compound & symmetry & system & theory & remark & result \\
\hline
Ta$_4$Sr$_5$O$_{15}$ & No. 164 & mobile electrons & HSE06 + spin-orbit coupling & - & maximum power factor divided by relaxation time at 300 K with a Seebeck coefficient magnitude of at least 100 μV/K 4.2 ×10¹⁰ W/(m K² s) \\
SnAgSc & No. 189 & free holes & r2SCAN + spin-orbit coupling & The undoped crystal's own electrons and holes change the coefficient by 10 μV/K or more up to 10²¹ per cm³ at 300 K, up to 10²¹ at 600 K and up to 10²¹ at 900 K, and the second set's often at heavier doping and lower temperature too. Those values, of which some even have their sign reversed, hang on the overlap, and on giving electrons and holes the same relaxation time. r2SCAN can close a real gap. HSE06 gives these bands no gap & peak relaxation-time-normalized power factor at 300 K 0.92 ×10¹⁰ W/(m K² s); peak relaxation-time-normalized power factor at 600 K 5.1 ×10¹⁰ W/(m K² s); peak relaxation-time-normalized power factor at 900 K 12 ×10¹⁰ W/(m K² s) \\
Sn$_2$SrBa$_3$O$_6$ & No. 164 & mobile electrons & HSE06 + spin-orbit coupling & - & maximum power factor divided by relaxation time at 300 K with a Seebeck coefficient magnitude of at least 100 μV/K 7.2 ×10¹⁰ W/(m K² s) \\
MgIn2S4 & Fd-3m & holes & r2SCAN + spin-orbit coupling & - & peak relaxation-time-normalized power factor at 300 K 43 ×10¹⁰ W/(m K² s); peak relaxation-time-normalized power factor at 600 K 58 ×10¹⁰ W/(m K² s); peak relaxation-time-normalized power factor at 900 K 64 ×10¹⁰ W/(m K² s) \\
W$_2$CuBiO$_8$ & No. 2 & mobile electrons & HSE06 + spin-orbit coupling & - & peak relaxation-time-normalized power factor at 300 K 12 ×10¹⁰ W/(m K² s); peak relaxation-time-normalized power factor at 600 K 25 ×10¹⁰ W/(m K² s); peak relaxation-time-normalized power factor at 900 K 31 ×10¹⁰ W/(m K² s) \\
IrPTe & No. 198 & free holes & HSE06 + spin-orbit coupling & - & peak relaxation-time-normalized power factor at 300 K 17 ×10¹⁰ W/(m K² s); peak relaxation-time-normalized power factor at 600 K 46 ×10¹⁰ W/(m K² s); peak relaxation-time-normalized power factor at 900 K 67 ×10¹⁰ W/(m K² s) \\
ThNiSn & F-43m & holes & HSE06 + spin-orbit coupling & - & peak relaxation-time-normalized power factor at 300 K 10 ×10¹⁰ W/(m K² s); peak relaxation-time-normalized power factor at 600 K 34 ×10¹⁰ W/(m K² s); peak relaxation-time-normalized power factor at 900 K 62 ×10¹⁰ W/(m K² s) \\
Al$_2$SiTe & No. 122 & mobile electrons & r2SCAN + spin-orbit coupling & - & peak relaxation-time-normalized power factor at 300 K 9.5 ×10¹⁰ W/(m K² s); peak relaxation-time-normalized power factor at 600 K 26 ×10¹⁰ W/(m K² s); peak relaxation-time-normalized power factor at 900 K 50 ×10¹⁰ W/(m K² s) \\
MoS$_2$ & No. 194 & free holes & HSE06 + spin-orbit coupling & - & peak relaxation-time-normalized power factor at 900 K 34 ×10¹⁰ W/(m K² s) \\
Ga$_3$Sr$_3$N$_5$ & No. 2 & mobile electrons & r2SCAN + spin-orbit coupling & - & peak relaxation-time-normalized power factor at 300 K 1.9 ×10¹⁰ W/(m K² s); peak relaxation-time-normalized power factor at 600 K 5.3 ×10¹⁰ W/(m K² s); peak relaxation-time-normalized power factor at 900 K 9.5 ×10¹⁰ W/(m K² s) \\
In$_2$ZnTeSe$_3$ & No. 1 & mobile electrons & HSE06 + spin-orbit coupling & - & maximum power factor divided by relaxation time at 600 K with a Seebeck coefficient magnitude of at least 100 μV/K 4.2 ×10¹⁰ W/(m K² s); maximum power factor divided by relaxation time at 900 K with a Seebeck coefficient magnitude of at least 100 μV/K 8.5 ×10¹⁰ W/(m K² s) \\
K$_2$O$_2$ & No. 64 & mobile electrons & r2SCAN + spin-orbit coupling & - & peak relaxation-time-normalized power factor at 300 K 9.2 ×10¹⁰ W/(m K² s); peak relaxation-time-normalized power factor at 600 K 24 ×10¹⁰ W/(m K² s); peak relaxation-time-normalized power factor at 900 K 38 ×10¹⁰ W/(m K² s) \\
In$_3$AgSe$_5$ & No. 1 & free holes & HSE06 + spin-orbit coupling & - & peak relaxation-time-normalized power factor at 300 K 7.7 ×10¹⁰ W/(m K² s); peak relaxation-time-normalized power factor at 600 K 22 ×10¹⁰ W/(m K² s); peak relaxation-time-normalized power factor at 900 K 35 ×10¹⁰ W/(m K² s) \\
CaCuAsO4 & Imma & holes & HSE06 + spin-orbit coupling & - & peak relaxation-time-normalized power factor at 300 K 7.5 ×10¹⁰ W/(m K² s); peak relaxation-time-normalized power factor at 600 K 20 ×10¹⁰ W/(m K² s); peak relaxation-time-normalized power factor at 900 K 28 ×10¹⁰ W/(m K² s) \\
SnBa$_2$SbAs & No. 11 & free holes & r2SCAN + spin-orbit coupling & The undoped crystal's own electrons and holes change the coefficient by 10 μV/K or more up to 10¹⁹ per cm³ at 300 K, up to 10²⁰ at 600 K and up to 10²⁰ at 900 K, and the second set's often at heavier doping and lower temperature too. Those values, of which some even have their sign reversed, hang on the gap, and on giving electrons and holes the same relaxation time. r2SCAN usually makes a gap too narrow. HSE06 gives these bands a gap of 0.28 eV & peak relaxation-time-normalized power factor at 300 K 3.6 ×10¹⁰ W/(m K² s); peak relaxation-time-normalized power factor at 600 K 8.2 ×10¹⁰ W/(m K² s); peak relaxation-time-normalized power factor at 900 K 11 ×10¹⁰ W/(m K² s) \\
BaSr3Bi2O & I4mm & electrons & r2SCAN + spin-orbit coupling & The undoped crystal's own electrons and holes change the coefficient by 10 μV/K or more up to 10¹⁸ per cm³ at 900 K, and the second set's often at heavier doping and lower temperature too. Those values hang on the gap, and on giving electrons and holes the same relaxation time. r2SCAN usually makes a gap too narrow. HSE06 gives these bands a gap of 0.68 eV & peak relaxation-time-normalized power factor at 300 K 2.5 ×10¹⁰ W/(m K² s); peak relaxation-time-normalized power factor at 600 K 6.6 ×10¹⁰ W/(m K² s); peak relaxation-time-normalized power factor at 900 K 12 ×10¹⁰ W/(m K² s) \\
In$_2$Ag$_2$SeS$_3$ & No. 5 & free holes & HSE06 + spin-orbit coupling & - & maximum power factor divided by relaxation time at 300 K with a Seebeck coefficient magnitude of at least 100 μV/K 8.5 ×10¹⁰ W/(m K² s) \\
Ge$_3$Te$_2$Se & No. 164 & mobile electrons & HSE06 + spin-orbit coupling & - & maximum power factor divided by relaxation time at 300 K with a Seebeck coefficient magnitude of at least 100 μV/K 71 ×10¹⁰ W/(m K² s) \\
simmonsite AlLiNa$_2$F$_6$ & - & mobile electrons & HSE06 + spin-orbit coupling & - & peak relaxation-time-normalized power factor at 300 K 3.2 ×10¹⁰ W/(m K² s); peak relaxation-time-normalized power factor at 600 K 9.0 ×10¹⁰ W/(m K² s); peak relaxation-time-normalized power factor at 900 K 16 ×10¹⁰ W/(m K² s) \\
AuAgP$_3$ & No. 12 & free holes & r2SCAN + spin-orbit coupling & The undoped crystal's own electrons and holes change the coefficient by 10 μV/K or more up to 10¹⁸ per cm³ at 300 K, up to 10¹⁹ at 600 K and up to 10²⁰ at 900 K, and the second set's often at heavier doping and lower temperature too. Those values, of which some even have their sign reversed, hang on the gap, and on giving electrons and holes the same relaxation time. r2SCAN usually makes a gap too narrow. HSE06 gives these bands a gap of 0.56 eV & peak relaxation-time-normalized power factor at 300 K 3.2 ×10¹⁰ W/(m K² s); peak relaxation-time-normalized power factor at 600 K 11 ×10¹⁰ W/(m K² s); peak relaxation-time-normalized power factor at 900 K 23 ×10¹⁰ W/(m K² s) \\
In$_3$CuP$_2$Te$_2$ & No. 115 & mobile electrons & r2SCAN + spin-orbit coupling & The undoped crystal's own electrons and holes change the coefficient by 10 μV/K or more up to 10¹⁸ per cm³ at 600 K and up to 10¹⁹ at 900 K, and the second set's often at heavier doping and lower temperature too. Those values hang on the gap, and on giving electrons and holes the same relaxation time. r2SCAN usually makes a gap too narrow. HSE06 gives these bands a gap of 0.66 eV & peak relaxation-time-normalized power factor at 300 K 2.9 ×10¹⁰ W/(m K² s); peak relaxation-time-normalized power factor at 600 K 12 ×10¹⁰ W/(m K² s); peak relaxation-time-normalized power factor at 900 K 28 ×10¹⁰ W/(m K² s) \\
LiNbO3-type SnMgO$_3$ & - & mobile electrons & HSE06 + spin-orbit coupling & - & peak relaxation-time-normalized power factor at 300 K 2.3 ×10¹⁰ W/(m K² s); peak relaxation-time-normalized power factor at 600 K 6.5 ×10¹⁰ W/(m K² s); peak relaxation-time-normalized power factor at 900 K 12 ×10¹⁰ W/(m K² s) \\
BaSr3Sn2 & Pmc21 & holes & r2SCAN + spin-orbit coupling & The undoped crystal's own electrons and holes change the coefficient by 10 μV/K or more up to 10¹⁹ per cm³ at 600 K and up to 10²⁰ at 900 K, and the second set's often at heavier doping and lower temperature too. Those values, of which some even have their sign reversed, hang on the gap, and on giving electrons and holes the same relaxation time. r2SCAN usually makes a gap too narrow & peak relaxation-time-normalized power factor at 300 K 6.7 ×10¹⁰ W/(m K² s); peak relaxation-time-normalized power factor at 600 K 13 ×10¹⁰ W/(m K² s) \\
CaGe2O5 & P-1 & electrons & HSE06 + spin-orbit coupling & - & peak relaxation-time-normalized power factor at 300 K 2.5 ×10¹⁰ W/(m K² s); peak relaxation-time-normalized power factor at 600 K 6.8 ×10¹⁰ W/(m K² s); peak relaxation-time-normalized power factor at 900 K 12 ×10¹⁰ W/(m K² s) \\
Cs$_2$H$_6$TeO$_6$Cl$_2$ & No. 14 & free holes & r2SCAN + spin-orbit coupling & The holes are so heavy that they may hop rather than move in bands, which the calculation assumes & peak relaxation-time-normalized power factor at 300 K 4.0 ×10¹⁰ W/(m K² s); peak relaxation-time-normalized power factor at 600 K 3.5 ×10¹⁰ W/(m K² s); peak relaxation-time-normalized power factor at 900 K 3.0 ×10¹⁰ W/(m K² s) \\
Ge$_2$As$_2$Te$_5$ & No. 164 & mobile electrons & HSE06 + spin-orbit coupling & - & maximum power factor divided by relaxation time at 300 K with a Seebeck coefficient magnitude of at least 100 μV/K 15 ×10¹⁰ W/(m K² s); maximum power factor divided by relaxation time at 600 K with a Seebeck coefficient magnitude of at least 100 μV/K 76 ×10¹⁰ W/(m K² s) \\
AlLiK$_2$H$_6$ & No. 166 & mobile electrons & r2SCAN + spin-orbit coupling & - & peak relaxation-time-normalized power factor at 300 K 2.8 ×10¹⁰ W/(m K² s); peak relaxation-time-normalized power factor at 600 K 7.8 ×10¹⁰ W/(m K² s); peak relaxation-time-normalized power factor at 900 K 14 ×10¹⁰ W/(m K² s) \\
Al$_2$GeS & No. 122 & mobile electrons & HSE06 + spin-orbit coupling & - & peak relaxation-time-normalized power factor at 300 K 5.3 ×10¹⁰ W/(m K² s); peak relaxation-time-normalized power factor at 600 K 18 ×10¹⁰ W/(m K² s); peak relaxation-time-normalized power factor at 900 K 35 ×10¹⁰ W/(m K² s) \\
Cu3VSeS3 & R3m & holes & HSE06 + spin-orbit coupling & - & peak relaxation-time-normalized power factor at 300 K 15 ×10¹⁰ W/(m K² s); peak relaxation-time-normalized power factor at 600 K 40 ×10¹⁰ W/(m K² s); peak relaxation-time-normalized power factor at 900 K 61 ×10¹⁰ W/(m K² s) \\
DyLiS$_2$ & No. 166 & free holes & r2SCAN + spin-orbit coupling & - & peak relaxation-time-normalized power factor at 300 K 9.1 ×10¹⁰ W/(m K² s); peak relaxation-time-normalized power factor at 600 K 26 ×10¹⁰ W/(m K² s); peak relaxation-time-normalized power factor at 900 K 52 ×10¹⁰ W/(m K² s) \\
Li2Sr6Cr2ON8 & P-1 & holes & HSE06 + spin-orbit coupling & - & peak relaxation-time-normalized power factor at 300 K 14 ×10¹⁰ W/(m K² s); peak relaxation-time-normalized power factor at 600 K 19 ×10¹⁰ W/(m K² s); peak relaxation-time-normalized power factor at 900 K 22 ×10¹⁰ W/(m K² s) \\
K$_{3}$ZnH$_{5}$ & I4/mcm & holes & HSE06 + spin-orbit coupling & - & peak relaxation-time-normalized power factor at 300 K 8.1 ×10¹⁰ W/(m K² s); peak relaxation-time-normalized power factor at 600 K 13 ×10¹⁰ W/(m K² s); peak relaxation-time-normalized power factor at 900 K 14 ×10¹⁰ W/(m K² s) \\